DFT results

compound; symmetry; case; method; remark; result
NaTl-type CdLi; -; -; DFT-r2SCAN; -; "shear modulus G 17.9 GPa; elastic modulus 46.7 GPa; Poisson coefficient 0.30; ρ 5.34 g/cm³; B 39.5 GPa; AU 4.6"
a-Si–Al–Sr–Zr–O–N (13.2 at.% Si, 9.8 at.% Al, 9.8 at.% Sr, 9.8 at.% Zr, 32.2 at.% O and 25.3 at.% N); -; -; r2SCAN+rVV10; a learned potential made the glass; "electronic dielectric constant 3.90; static dielectric constant 12.4"
SnCdPbS₃; P3m1, no. 156; -; N12; -; volume 23 A^3/atom
diamond-cubic Ge; Fd-3m; C on Ge's site next to Si on Ge's site; DFT-HSE06; shallow levels aren't counted; only stable charge state 0 e
Ti₄CuSe₈; F-43m, no. 216; -; DFT-r2SCAN; -; g(EF) 0.51 per eV per atom
FeBeF₅; Pnma, no. 62; -; r2SCAN+U; -; "mean net atomic charge of Be from Bader analysis 1.79 e; mean net atomic charge of Fe from Bader analysis 2.21 e; mean net atomic charge of F from Bader analysis -0.80 e"
Zr₃Sc; P4/mmm, no. 123; -; DFT-HSE06; -; calculated E_gap 0.0 eV
Ca2BiMnO6; Cmc21; -; r2SCAN+U; -; "magnetic Curie temperature 12 K; mean-field transition temperature TMF 17 K; Curie-Weiss temperature θCW 17 K; total magnon bandwidth W_mag 8.7 meV; spin wave stiffness D 19 meV Å²; exchange stiffness constant Aex 0.11 pJ/m"